According to HSE, the V_Mg defect in trirutile-type magnesium bismuthate (remark: further charges may be stable) has an ε(2+/+) − Ev of 0.96 eV and an Ec − ε(2+/+) of 0.07 eV.
According to r²SCAN, Sr8Ag2Ge (Cm) has an average QTAIM atomic volume of Sr of 33.7 Å³, an average QTAIM atomic volume of Ag of 67.3 Å³ and an average QTAIM atomic volume of Ge of 58.4 Å³.
According to r²SCAN, PtHg2 (P4/mmm) has a density of states at the Fermi level of 0.30 per eV per atom.
According to PBEsol+DMFT, TiHfSb (I4mm) has a largest long-lived d-shell local moment in the paramagnetic state of 0.237 Bohr magnetons, a highest instantaneous on-site magnetic moment of the d electrons of 1.660 Bohr magnetons and a quasiparticle mass enhancement factor m*/mb of 1.146.
According to HSE, Au substituting for As (6-fold site) in As2Se3 (C2/m) (1 in 12) (remark: doubtful: it includes the strain energy of another functional's geometry) has a substitution energy E_sub of 0.28 eV.
At the LAK level, ScRhAuSn (I4̄m2) shows an average DOS within approximately ±0.2 eV of the Fermi level of 0.536 states/eV per atom and a mean carrier speed at the Fermi energy of 3.939 10⁵ m/s.
According to r²SCAN, K₄OsO₄ (C2/m) has a C44 of 17.4 GPa, a C55 of 20.2 GPa, a C66 of 6.3 GPa, a C15 of 8.7 GPa, a C25 of 4.9 GPa and a C35 of 16.0 GPa.
At the r²SCAN level, YSc₂SiC (P4/mmm) shows a density of states at the Fermi level of 0.46 per eV per atom.
At the WC level, NbZn₂ (I4/mmm) shows an average DOS within approximately ±0.2 eV of the Fermi level of 0.301 states/eV per atom and a mean carrier speed at the Fermi energy of 6.728 10⁵ m/s.
At the r2SCAN+rVV10 level, amorphous As29Ag22Ge19Se30 (remark: a learned potential made the glass; this method failed its lab check; its conductivities tend to be low) shows a vibrational thermal conductivity at 100 K in the Allen–Feldman model of 0.186 W/mK, a vibrational thermal conductivity at 150 K in the Allen–Feldman model of 0.199 W/mK, a vibrational thermal conductivity at 200 K in the Allen–Feldman model of 0.204 W/mK, a vibrational thermal conductivity at 250 K in the Allen–Feldman model of 0.207 W/mK, a vibrational thermal conductivity at 400 K in the Allen–Feldman model of 0.209 W/mK and a vibrational thermal conductivity at 500 K in the Allen–Feldman model of 0.210 W/mK.
According to r²SCAN, ZrCoCu₂ (I4/mmm) has a smallest copper–copper separation d_min of 2.55 Å and a nearest-neighbour bond length d(Zr–Co) of 2.55 Å.
At the r2SCAN+rVV10 level, SrAg₂Se₂ (P3̄m1) shows a number of 4d electrons per silver atom in filled states of 9.9, a centroid of the occupied Ag 4d PDOS (E_VBM = 0) of -3.52 eV, a number of 4p electrons per selenium atom in filled states of 5.2 and a centroid of the occupied Se 4p PDOS (E_VBM = 0) of -2.54 eV.